Simulation summary

- In<sub>4</sub>AlSbP<sub>4</sub> in Imm2: r2SCAN+D3(BJ) unit cell volume (20 atoms) 518.9 Å³
- rock-salt SnS in Fm-3m: r2SCAN+rVV10 unit cell volume 193.1 Å³, number of formula units Z 4